Calculated properties

Mn3Ag4O8 (#155) by r2SCAN+U -> magnetization M 0.6 μB per atom
AlIn5 (#69), neutral v_In (10-fold site), 24-atom cell by LDA -> mean density of states in a window of roughly ±0.4 eV centred on EF 0.481 states/eV per atom